Within r2SCAN, CsC8 in P63/mmc is found to have a volume of the conventional unit cell of 259.9 Å³ and a number of formula units Z of 2. Within HSE06, Al2B3P4As in R3m is found to have a unit cell volume (hexagonal axes, 30 atoms) of 460.5 Å³. Ga2NP in R-3m was studied in LDA, where its unit cell volume (hexagonal axes, 12 atoms) equals 152.0 Å³. HfTaNbC3 in I4mm was studied in PBEsol, where its cell volume V (Z = 2) equals 136.1 Å³.